DFT results

1. CsPbGeO3F (space group P-6m2): DFT (r2SCAN) cell volume 148.1 Å³, number of atoms in the cell 7, volume per atom 21.16 Å³
2. Sc2SeTe2 (space group R-3m): DFT (LDA) cell volume (hexagonal axes) 380.7 Å³, number of atoms in the cell 15
3. Pt6CuNi3Al6 (space group I4mm): DFT-PBEsol cell volume (Z = 2) 438.2 Å³, volume per atom 13.69 Å³
4. CoNi3Cu4 (space group P-4m2): DFT (LDA) cell volume (8 atoms) 83.43 Å³
5. InGa3Sb4 (space group Amm2): PBE+D3(BJ) cell volume 492.4 Å³, number of formula units Z 2
6. TlZnMoO4(OH) (space group C2/m): r²SCAN+rVV10 cell volume 590.8 Å³, number of atoms in the cell 36, volume per atom 16.41 Å³
7. TiRh6Al5 (space group Cmmm): DFT (r2SCAN) cell volume 323.7 Å³, number of atoms in the cell 24
8. CaYZn (space group I4mm): SevenNet-l3i5 (machine-learned potential) cell volume (Z = 2) 170.0 Å³
9. MgSiPSb (space group I212121): MACE-MPA-0+D3(BJ) (machine-learned potential) cell volume 387.2 Å³, number of atoms in the cell 16
10. CsTaI6 (space group C2/c): r²SCAN+rVV10 cell volume 1294 Å³, number of atoms in the cell 32, volume per atom 40.45 Å³
11. rock salt AgCl: DFT-PBE cell volume (8 atoms) 176.8 Å³
12. Pb3Sn3S2Te4 (space group P4mm): DFT (r2SCAN) cell volume 378.5 Å³, number of atoms in the cell 12
13. LiSbSe2 (space group Pmmm): PET-OMat-S (machine-learned potential) cell volume 92.93 Å³, number of formula units Z 1, volume per atom 23.23 Å³
14. VSn3 (space group I4/mmm): HISS cell volume (Z = 2) 189.5 Å³, volume per atom 23.69 Å³
15. BaAu2Si2 (space group Fddd): DFT (r2SCAN) cell volume 919.6 Å³, number of atoms in the cell 40
16. Fe2RhCo (space group Fm-3m): SevenNet-0 (machine-learned potential) cell volume (Z = 4) 206.1 Å³, volume per atom 12.88 Å³
17. In4Ga3P3As4 (space group R3m): PET-OMat-S (machine-learned potential) cell volume (hexagonal axes, 42 atoms) 1084 Å³
18. Am5As2O10Cl (space group C2/m): DFT (r2SCAN) cell volume (Z = 2) 562.0 Å³
19. ordered SiSe0.75S0.25 (space group C2): rVV10 cell volume 413.4 Å³, number of atoms in the cell 16, volume per atom 25.84 Å³
20. PbSrTi2O6 (space group P4mm): WC cell volume (10 atoms) 120.7 Å³
21. BaPb2As2O8 (space group P1): SevenNet-0 (machine-learned potential) cell volume 212.1 Å³, number of atoms in the cell 13
22. RuIr2O7 (space group P42/mmc): r²SCAN+rVV10 cell volume (20 atoms) 242.2 Å³
23. MgGeV2O8 (space group Amm2): DFT-PBE cell volume 285.2 Å³, number of formula units Z 2
24. Sc5CuS8 (space group F-43m): DFT (r2SCAN) cell volume 1183 Å³, number of formula units Z 4